First-principles data

formula; symmetry; system; theory; remark; result
Ag2BaSb2; I4/mmm; -; r2SCAN+rVV10; -; density 7.28 g/cm³
cesium hexatantalate; I4/m; T = 300 K; r2SCAN; -; "lattice component of thermal conductivity (κl) 0.50 W/(m K); phonon thermal conductivity of the isotopically pure crystal 0.51 W/(m K); lattice thermal conductivity κL for 100 nm grains 0.46 W/(m K); lattice thermal diffusivity 0.32 mm²/s; CV 1.59 MJ/(m³ K); anharmonic phonon linewidth as a percentage of phonon frequency (weighted by heat capacity) 2.9"
Ag3Au4Sn; I4/mmm; -; r2SCAN; -; "bare conduction-electron plasma energy Ep 6.98 eV; lowest principal unscreened plasma frequency 5.96 eV; plasmonic quality factor −ε1/ε2 at 633 nm 1.3; solar-weighted absorptance of an optically thick sample 22 %; luminous transmittance T_lum for a 10 nm thin film 32 %; width of the energy range where the principal components of Re ε differ in sign 0.00 eV"
B2 NdCd (110) contact to tetragonal lead titanate (100); -; -; r2SCAN+rVV10 with HSE06 band edges; "this method failed a lab check: a barrier's change between two metals on one substrate; 4f levels left out"; "electron barrier height 0.20 eV; hole barrier height 2.66 eV"
Au2GaHf; I4/mmm; -; r2SCAN; -; N(EF) including spin-orbit coupling 0.43 per eV per atom
uranium oxytribromide; P42/mnm; -; r2SCAN+rVV10; -; "electron density-of-states effective mass 12 m₀; effective density of states for electrons at room temperature 1e+21 per cm³; spacing of the two lowest conduction bands in the spin channel of the CBM 0.00 eV; hole DOS effective mass 35 m₀; hole effective density of states (Nv) at room temperature 5.1e+21 per cm³; splitting between the top valence band and the next same-spin band 0.00 eV"
AcCuS2; P21/c; -; r2SCAN; -; "E_hull 17 meV/atom; atomisation energy per atom 5.02 eV atom⁻¹; density 6.19 g/cm³; formation energy per atom including spin-orbit coupling -1.685 eV atom⁻¹"
Ir0.746Ni0.254; Fm-3m; random mixed crystal; r2SCAN; -; "average Ni–Ni nearest-neighbor distance 2.65 angstrom; average nearest-neighbor distance d(Ni–Ir) 2.66 angstrom; average Ir–Ir nearest-neighbor distance 2.68 angstrom"